Simulation summary

Q: What does PBEsol+DMFT give for marcasite-type RuN₂?
A: The electronic heat capacity coefficient γ is 3.996 mJ/(mol K²).

Q: What does r2SCAN+U give for SrCaCrF₇ [Pnma]?
A: The isochoric heat capacity (50 K) is 41 J/(mol K), the isochoric heat capacity (100 K) is 105 J/(mol K), the isochoric heat capacity (200 K) is 180 J/(mol K), the isochoric heat capacity (298 K) is 211 J/(mol K), the isochoric heat capacity (600 K) is 239 J/(mol K) and the isochoric heat capacity (1000 K) is 245 J/(mol K).

Q: What does DFT-r2SCAN give for Ni₆GaSe₂ [I4mm]?
A: The energy above hull is 51 meV/atom, the cohesive energy is 4.25 eV/atom, the states at Fermi level is 0.53 per eV per atom, the unenhanced Sommerfeld coefficient is 11.25 mJ/(mol K²) and the density is 8.18 g/cm³.

Q: What does r2SCAN+rVV10 give for AgIn₅Se₄S₄ [P4̄2m]?
A: The isochoric heat capacity (50 K) is 130 J/(mol K), the isochoric heat capacity (100 K) is 227 J/(mol K), the isochoric heat capacity (200 K) is 305 J/(mol K), the isochoric heat capacity (298 K) is 328 J/(mol K), the isochoric heat capacity (600 K) is 343 J/(mol K) and the isochoric heat capacity (1000 K) is 347 J/(mol K).

Task: estimate the r2SCAN+U result for NaW₇O₁₇(PO₄)₂ [P1].
Answer: energy above hull 0.0 meV/atom, states at Fermi level 0.08 per eV per atom, unenhanced Sommerfeld coefficient 6.3 mJ/(mol K²), density 6.23 g/cm³ and states at Fermi level with spin-orbit coupling 0.08 per eV per atom

Q: What does DFT-r2SCAN give for SrCuMnSe₃ [P2₁/m]?
A: The energy above hull is 64 meV/atom, the cohesive energy is 3.86 eV/atom, the states at Fermi level is 0.47 per eV per atom, the unenhanced Sommerfeld coefficient is 6.60 mJ/(mol K²) and the density is 5.40 g/cm³.

Q: What does PBEsol+DMFT give for Co₂Ag₂Ir₃ [Cm] ((001) in-plane biaxial strain of +0.8%)?
A: The electronic heat capacity coefficient γ is 59.626 mJ/(mol K²).

Q: What does DFT-PBEsol give for GaS [Pnnm]?
A: The mean linear thermal expansion coefficient at 300 K is 12.09 10⁻⁶/K, the mean Grüneisen parameter at 300 K is 0.309, the heat capacity at constant pressure at 300 K is 45.18 J/(mol K) and the entropy at 298.15 K is 58.54 J/(mol K).
In the lab, GaS (P63/mmc) shows a heat capacity of 10.998 cal/(mol K) (298 K) and a standard entropy of 13.8 cal/(mol K) (298 K).

Task: estimate the DFT-r2SCAN result for Pt13B2 [P-1].
Answer: energy above hull 24 meV/atom, cohesive energy 5.85 eV/atom, states at Fermi level 0.57 per eV per atom, unenhanced Sommerfeld coefficient 20.2 mJ/(mol K²), density 18.62 g/cm³ and formation energy with spin-orbit coupling -0.075 eV/atom

Task: estimate the DFT-r2SCAN result for CeSi₂ [I4₁/amd].
Answer: energy above hull 0.0 meV/atom, cohesive energy 5.11 eV/atom, states at Fermi level 0.71 per eV per atom, unenhanced Sommerfeld coefficient 5.04 mJ/(mol K²) and density 5.34 g/cm³
As measured, it has a Sommerfeld coefficient of 104.1 mJ/(mol K²) (low-temperature specific heat) and a density of 5.4 g/cm³ (X-ray).

Q: What does DFT-r2SCAN give for CaAl2S4 [Fddd]?
A: The vibrational entropy (50 K) is 12.6 J/(mol K), the vibrational entropy (100 K) is 49.7 J/(mol K), the vibrational entropy (200 K) is 121.8 J/(mol K), the vibrational entropy (298 K) is 177.8 J/(mol K), the vibrational entropy (600 K) is 290.5 J/(mol K) and the vibrational entropy (1000 K) is 377.3 J/(mol K).

Q: What does DFT-r2SCAN give for BiGaRuO6 [P42nm]?
A: The isochoric heat capacity (50 K) is 22.5 J/(mol K), the isochoric heat capacity (100 K) is 66.6 J/(mol K), the isochoric heat capacity (200 K) is 134.1 J/(mol K), the isochoric heat capacity (298 K) is 171.0 J/(mol K), the isochoric heat capacity (600 K) is 207.9 J/(mol K) and the isochoric heat capacity (1000 K) is 218.7 J/(mol K).